| crystal | symmetry | functional | remark | result |
|---|---|---|---|---|
| BeHg2Te3 | Cmc21 | Boltzmann equation in r2SCAN+rVV10 | - | highest-to-lowest directional ratio of lattice thermal conductivity κ_l at 300 K obtained by solving the BTE with r2SCAN force constants 1.23; lattice thermal conductivity along the least conductive direction at 300 K (BTE, r2SCAN) 0.64 W/(m·K); mode-averaged phonon linewidth normalized by frequency at 300 K in r2SCAN with van der Waals corrections 4.6 %; direction-averaged lattice contribution to the thermal conductivity at 300 K from Boltzmann transport theory at the r2SCAN level 0.72 W/(m·K) |
| MnK2Se2 | Ibam | Boltzmann equation in r2SCAN+rVV10 | without scattering by spins | highest-to-lowest directional ratio of lattice thermal conductivity κ_l at 300 K obtained by solving the BTE with r2SCAN force constants 2.48; lattice thermal conductivity along the least conductive direction at 300 K (BTE, r2SCAN) 0.80 W/(m·K); average lattice thermal conductivity at 300 K (r2SCAN+rVV10) 1.35 W/(m·K) |